At the HSE06+D3 level, C10H4N2S2 in #2 shows a longest distance from N to its first shell of neighbours of 1.158 Å.
According to DFT-r2SCAN, Ga2InScN4 in #10 (+2% axial strain in the [001] direction) has a longest distance from N to its first shell of neighbours of 2.313 Å and a mean transverse strain of -0.499 %.
At the DFT-r2SCAN level, PNO in #24 shows a longest distance from N to its first shell of neighbours of 1.558 Å.